Computed values

Compound, Space group, Case, Theory, Remark, Result
Li3AlN2, Ia-3, holes, r2SCAN+SOC, -, maximum PF/τ at room temperature 35 ×10¹⁰ W/(m K² s); maximum PF/τ at 600 K 43 ×10¹⁰ W/(m K² s); maximum PF/τ at 900 K 45 ×10¹⁰ W/(m K² s)
Ge2OF5, C2/m, electrons, HSE06+SOC, -, maximum PF/τ at room temperature 3.2 ×10¹⁰ W/(m K² s); maximum PF/τ at 600 K 8.7 ×10¹⁰ W/(m K² s); maximum PF/τ at 900 K 15 ×10¹⁰ W/(m K² s)
Cu2CdSiS4, I-42m, electrons in the conduction band, r2SCAN+SOC, -, maximum PF/τ at 600 K with a Seebeck coefficient of at least 100 μV/K in magnitude 5.1 ×10¹⁰ W/(m K² s); maximum PF/τ at 900 K with a Seebeck coefficient of at least 100 μV/K in magnitude 9.9 ×10¹⁰ W/(m K² s)
ErBi2O4Cl, P4/mmm, holes, HSE06, -, maximum PF/τ at room temperature with a Seebeck coefficient of at least 100 μV/K in magnitude 9.7 ×10¹⁰ W/(m K² s)
NaEr(PO4)F, C2/m, electrons in the conduction band, HSE06, -, maximum PF/τ at room temperature 2.9 ×10¹⁰ W/(m K² s); maximum PF/τ at 600 K 8.1 ×10¹⁰ W/(m K² s); maximum PF/τ at 900 K 15 ×10¹⁰ W/(m K² s)
Ag3SbO4, P4122, electrons, HSE06+SOC, -, maximum PF/τ at room temperature 2.5 ×10¹⁰ W/(m K² s); maximum PF/τ at 600 K 6.9 ×10¹⁰ W/(m K² s); maximum PF/τ at 900 K 12 ×10¹⁰ W/(m K² s)
BaAgScSe2S, Cmcm, hole carriers, r2SCAN+SOC, -, maximum PF/τ at 600 K 14 ×10¹⁰ W/(m K² s); maximum PF/τ at 900 K 27 ×10¹⁰ W/(m K² s)
Zn3V2O8, Cmce, electrons in the conduction band, r2SCAN+SOC, -, maximum PF/τ at room temperature 14 ×10¹⁰ W/(m K² s); maximum PF/τ at 600 K 18 ×10¹⁰ W/(m K² s); maximum PF/τ at 900 K 18 ×10¹⁰ W/(m K² s)
Ag3SbSe2S2, C2, hole carriers, HSE06+SOC, -, maximum PF/τ at room temperature 14 ×10¹⁰ W/(m K² s); maximum PF/τ at 600 K 33 ×10¹⁰ W/(m K² s); maximum PF/τ at 900 K 46 ×10¹⁰ W/(m K² s)
inverse spinel MgIn2O4, P4122, hole carriers, r2SCAN+SOC, -, maximum PF/τ at room temperature 20 ×10¹⁰ W/(m K² s); maximum PF/τ at 600 K 26 ×10¹⁰ W/(m K² s); maximum PF/τ at 900 K 26 ×10¹⁰ W/(m K² s)
Zn2GeSiAs4, I-4, hole carriers, r2SCAN+SOC, "The undoped crystal's own electrons and holes change the coefficient by 10 μV/K or more up to 10¹⁸ per cm³ at 900 K, and the second set's often at heavier doping and lower temperature too. Those values hang on the gap, and on giving electrons and holes the same relaxation time. r2SCAN usually makes a gap too narrow. HSE06 gives these bands a gap of 1.34 eV", maximum PF/τ at room temperature 9.1 ×10¹⁰ W/(m K² s); maximum PF/τ at 600 K 33 ×10¹⁰ W/(m K² s); maximum PF/τ at 900 K 64 ×10¹⁰ W/(m K² s)
Ag3SbS4, Pmn21, holes, r2SCAN+SOC, "The undoped crystal's own electrons and holes change the coefficient by 10 μV/K or more up to 10¹⁸ per cm³ at 600 K and up to 10¹⁹ at 900 K, and the second set's often at heavier doping and lower temperature too. Those values, of which some even have their sign reversed, hang on the gap, and on giving electrons and holes the same relaxation time. r2SCAN usually makes a gap too narrow. HSE06 gives these bands a gap of 1.20 eV", maximum PF/τ at room temperature 9.6 ×10¹⁰ W/(m K² s); maximum PF/τ at 600 K 27 ×10¹⁰ W/(m K² s); maximum PF/τ at 900 K 38 ×10¹⁰ W/(m K² s)
beta′-As2Te3, P21/m, hole carriers, r2SCAN+SOC, "The undoped crystal's own electrons and holes change the coefficient by 10 μV/K or more up to 10¹⁹ per cm³ at 600 K and up to 10²⁰ at 900 K, and the second set's often at heavier doping and lower temperature too. Those values, of which some even have their sign reversed, hang on the gap, and on giving electrons and holes the same relaxation time. r2SCAN usually makes a gap too narrow. In the DFT code and without spin-orbit coupling, HSE06 gives these bands a gap of 0.62 eV", maximum PF/τ at room temperature 12 ×10¹⁰ W/(m K² s); maximum PF/τ at 600 K 35 ×10¹⁰ W/(m K² s); maximum PF/τ at 900 K 56 ×10¹⁰ W/(m K² s)
Li2NbO3, C2/m, electrons, HSE06+SOC, -, maximum PF/τ at room temperature 11 ×10¹⁰ W/(m K² s); maximum PF/τ at 600 K 22 ×10¹⁰ W/(m K² s); maximum PF/τ at 900 K 28 ×10¹⁰ W/(m K² s)
LiLaO2, P21/c, electrons, r2SCAN+SOC, -, maximum PF/τ at room temperature 9.2 ×10¹⁰ W/(m K² s); maximum PF/τ at 600 K 26 ×10¹⁰ W/(m K² s); maximum PF/τ at 900 K 36 ×10¹⁰ W/(m K² s)
CuScSb2S5, Cmc21, hole carriers, r2SCAN+SOC, "The undoped crystal's own electrons and holes change the coefficient by 10 μV/K or more up to 10¹⁸ per cm³ at 900 K, and the second set's often at heavier doping and lower temperature too. Those values hang on the gap, and on giving electrons and holes the same relaxation time. r2SCAN usually makes a gap too narrow. HSE06 gives these bands a gap of 1.53 eV", maximum PF/τ at room temperature 6.9 ×10¹⁰ W/(m K² s); maximum PF/τ at 600 K 14 ×10¹⁰ W/(m K² s); maximum PF/τ at 900 K 23 ×10¹⁰ W/(m K² s)